Calculated properties

[r2SCAN] Zr3GeN2 (P6_3/mmc): elastic constant (C11) = 313 GPa, elastic constant (C12) = 117 GPa, elastic constant (C13) = 143 GPa, elastic constant (C33) = 304 GPa, elastic constant (C44) = 122 GPa
[r2SCAN] Y10Ge3As3 (P-62m): elastic constant (C11) = 162 GPa, elastic constant (C12) = 51.0 GPa, elastic constant (C13) = 38.9 GPa, elastic constant (C33) = 120 GPa, elastic constant (C44) = 49.7 GPa
[r2SCAN] Ca8Mg2Ga (C2/m): elastic constant (C44) = 15.9 GPa, elastic constant (C55) = 9.0 GPa, elastic constant (C66) = 12.7 GPa, elastic constant (C15) = -4.3 GPa, elastic constant (C25) = 0.9 GPa, elastic constant (C35) = 2.7 GPa
[r²SCAN+rVV10] C8H7CoN3O2S2 (P-1): elastic constant (C45) = -1.1 GPa, elastic constant (C46) = 0.6 GPa, elastic constant (C56) = -0.7 GPa
[r2SCAN] Ta4In (C2/m): elastic constant (C11) = 321 GPa, elastic constant (C12) = 112 GPa, elastic constant (C13) = 116 GPa, elastic constant (C22) = 282 GPa, elastic constant (C23) = 141 GPa, elastic constant (C33) = 251 GPa
[r²SCAN+U] W2O2(PO4)(P2O7) (P-1): elastic constant (C11) = 229 GPa, elastic constant (C12) = 24.0 GPa, elastic constant (C13) = 17.5 GPa, elastic constant (C22) = 64.0 GPa, elastic constant (C23) = 19.3 GPa, elastic constant (C33) = 33.4 GPa
[r²SCAN+rVV10] CdIn4I6 (P4/mnc): elastic constant (C11) = 26.7 GPa, elastic constant (C12) = 12.6 GPa, elastic constant (C13) = 14.9 GPa, elastic constant (C33) = 30.1 GPa, elastic constant (C44) = 13.8 GPa, elastic constant (C66) = 13.7 GPa
[r²SCAN+rVV10] Sb3O4F (Cc) (remark: elastically unstable): elastic constant (C44) = 22.4 GPa, elastic constant (C55) = 13.7 GPa, elastic constant (C66) = -8.0 GPa, elastic constant (C15) = 0.5 GPa, elastic constant (C25) = -0.6 GPa, elastic constant (C35) = -8.5 GPa